DFT results

We ran HSE06 on La3In2Si in P-3m1 and found that its ΔEf is -0.59 eV per atom.

When GeAs2 in Pbam is calculated with r²SCAN+rVV10, the ΔEf is -0.06 eV per atom.

When Rb2Mo(IO3)6 in R-3 is calculated with r²SCAN, the ΔEf is -0.74 eV per atom.

We ran r²SCAN+U+rVV10 on monoclinic Ag3WBr2Cl6 in C2/m, #12 and found that its ΔEf is -0.71 eV per atom.

We ran r²SCAN+rVV10 on BaSn2Bi2 in I4/mmm and found that its ΔEf is -0.40 eV per atom.

We ran vdW-DF3-opt2 on rhombohedral PtAg3Ga4 in R3, #146 and found that its ΔEf is -0.12 eV per atom.

We ran PET-OMAD-S (machine-learned potential) on In2AlGaTe4 in P1 and found that its ΔEf is -0.26 eV per atom.

We ran HSE06 on hexagonal Hf2Zr2Al3 in P6/mmm, #191 and found that its ΔEf is -0.46 eV per atom.

We ran r²SCAN on Sr2YIn3 in Cmmm and found that its ΔEf is -0.55 eV per atom.

When Si5Ge3Sn2 in Cm is calculated with r²SCAN, the ΔEf is 0.07 eV per atom.

When tetragonal Rb3Na2Cl3F2 in I4/mmm, #139 is calculated with r²SCAN+rVV10, the ΔEf is -2.48 eV per atom.

When trigonal Ga4Al2As3P3 in P3m1, #156 is calculated with r²SCAN, the ΔEf is -0.53 eV per atom.

We ran PET-MAD-S 1.6+D3(BJ) (machine-learned potential) on Sb2Se3S in Cm and found that its ΔEf is -0.27 eV per atom.

We ran SevenNet-0 (machine-learned potential) on tetragonal Ta2Ru4CuNi in P4/mmm, #123 and found that its ΔEf is -0.12 eV per atom.

As measured, Fe7Se8 (α) has a formation enthalpy of -463.5 kJ/mol (298.15 K, direct synthesis calorimetry). We ran r²SCAN on trigonal Fe7Se8 in P3121, #152 and found that its ΔEf is -0.32 eV per atom.

Experiment gives KH2PO4 (I-42d) a formation enthalpy of -1568.3 kJ/mol (298 K). We ran r²SCAN on monoclinic KH2PO4 in P21, #4 and found that its ΔEf is -1.96 eV per atom.

When tetragonal Mg14ZnMnO16 in P4/mmm, #123 is calculated with r²SCAN+U, the ΔEf is -2.88 eV per atom.

We ran r²SCAN on hexagonal Ag3AlGe2 in P63/mmc, #194 and found that its ΔEf is 0.18 eV per atom.

When tetragonal WNi4Pt5 in P4/mmm, #123 is calculated with r²SCAN, the ΔEf is -0.15 eV per atom.

When rhombohedral Ca2Zn3S5 in R3m, #160 is calculated with PBEsol, the ΔEf is -1.17 eV per atom.

We ran vdW-DF2 on monoclinic RbPCl6 in C2/m, #12 (remark: doubtful: it relaxed to a cell whose proportions differ from the given one's by over 8%) and found that its ΔEf is -1.02 eV per atom.

We ran vdW-DF3-opt1 on tetragonal Ca2Li2STeF2 in P4mm, #99 and found that its ΔEf is -2.49 eV per atom.

We ran r²SCAN on monoclinic Ba6MgIn3 in P21/m, #11 and found that its ΔEf is -0.34 eV per atom.

We ran PET-OMat-S (machine-learned potential) on hexagonal SrCaNI in P-6m2, #187 (P3m1 ordered phase, 0% dissimilar pairs) and found that its ΔEf is -1.20 eV per atom.